{"compound": "NaRa4CuO4(CO3)2", "space_group": "I-42m", "method": "DFT-r2SCAN", "shortest C–O bond length [Å]": 1.28, "shortest Cu–O bond length [Å]": 1.85, "shortest Na–O bond length [Å]": 2.31, "shortest Ra–O bond length [Å]": 2.81}